DFT (r2SCAN) gives P on the As site (PAs) in a sheet of Ni5AsTe2 (1 of 4 replaced) (remark: doubtful: the reference from which the result counts may be unsound) a relative change in area per atom of 6.662 %.